Computed values

At the r2SCAN+rVV10 level, Zn2SbBr [I-42d, tetragonal] shows a formation energy of -0.33 eV per atom.

At the HSE06 level, SrSiO3 (strontium metasilicate) [Pm-3m, cubic] shows a formation energy of -2.82 eV per atom. As measured, SrSiO3 (C2/c) has a formation enthalpy of -1633.9 kJ/mol, or -3.3868 eV/atom (298 K).